Calculated properties

Mg2ZnBeTe4 (Pm) / a search for surface states (r2SCAN+rVV10) (remark: may differ on a face or cut of like energy) / calculated extent of unoccupied surface states into the band gap: 0.00 eV / calculated extension of filled surface states into the gap from the valence band edge: 0.00 eV / calculated portion of the bandgap spanned by surface states: 0.00 eV